Calculated properties

Tb3Ni2Sb2As in R3m / DFT-r2SCAN / unit-cell volume (hexagonal axes) 527.5 Å³ / number of atoms in the cell 24
Fe3B in Cmcm / DFT-PBEsol / unit-cell volume 148.6 Å³ / number of atoms in the cell 16
orthorhombic KCNTe in Pbcm / DFT-r2SCAN / unit cell volume (Z = 4) 413.8 Å³
trigonal Zr3MoRuGa in P3m1 / DFT-r2SCAN / unit cell volume (Z = 1) 109.3 Å³
rhombohedral PbSnBr2I2 in R3m / rev-vdW-DF2 / unit-cell volume (hexagonal axes, Z = 3) 685.2 Å³
orthorhombic Pt5Au in Cmmm / DFT-r2SCAN / cell volume V (12 atoms) 188.0 Å³ / volume per atom 15.67 Å³
BaPt5Si2 in Immm / DFT-r2SCAN / conventional cell volume (16 atoms) 284.3 Å³ / volume per atom 17.77 Å³
hexagonal SbVSe4 in P-6m2 / PBE+D3(BJ) / volume of the unit cell (Z = 1) 133.7 Å³ / volume per atom 22.29 Å³
trigonal TiW3S7Te in P3m1 / rVV10 / unit cell volume (12 atoms) 236.4 Å³
triclinic SnPbAuI7 in P1 / DFT-PBEsol / unit-cell volume 373.1 Å³ / number of atoms in the cell 10
cubic Cs2PdF6 in Fm-3m / DFT (LDA) / conventional cell volume (36 atoms) 637.0 Å³ / volume per atom 17.69 Å³
monoclinic InGaS2 in C2 / DFT-PBEsol / conventional cell volume 414.2 Å³ / number of formula units Z 4 / volume per atom 25.89 Å³
Sr8Mn2FeN8 in C2/m / DFT-r2SCAN / unit cell volume (38 atoms) 719.3 Å³
hexagonal Sc3Zr3OsSb2 in P-62m / DFT-PBEsol / cell volume (Z = 1) 194.1 Å³ / volume per atom 21.57 Å³
tetragonal TaCuGe2 in P4/nmm / TM (remark: doubtful: the cell isn't fully relaxed) / volume of the unit cell 118.2 Å³ / number of atoms in the cell 8
orthorhombic Sr2BiPO6 in Cmc21 / DFT-PBEsol / cell volume V 628.1 Å³ / number of atoms in the cell 40 / volume per atom 15.70 Å³
monoclinic GeSiO4 in C2 / PET-MAD-S 1.6 (machine-learned potential) / unit cell volume 370.2 Å³ / number of formula units Z 4 / volume per atom 15.42 Å³
Cs2HgFeCl6 in Fm-3m / r2SCAN+rVV10 / unit cell volume (Z = 4) 1113 Å³
orthorhombic indium(II) sulfide (InS) in Fmm2 / SevenNet-l3i5+D3(BJ) (machine-learned potential) / cell volume 432.6 Å³ / number of formula units Z 8 / volume per atom 27.04 Å³
orthorhombic Mn3PtPdNi7 in Pmmm / SOGGA / volume of the conventional unit cell 138.7 Å³ / number of atoms in the cell 12
Sr4SbI5 in C2/m / r2SCAN+rVV10 / unit-cell volume (Z = 2) 867.6 Å³
orthorhombic TiWB2 in Amm2 / DFT-r2SCAN / volume of the unit cell 81.92 Å³ / number of atoms in the cell 8 / volume per atom 10.24 Å³
ZnIrBr6 in R-3 / DFT-r2SCAN / conventional cell volume (hexagonal axes) 605.1 Å³ / number of atoms in the cell 24
2H-tungsten(IV) telluride / rVV10 / unit cell volume (Z = 2) 159.7 Å³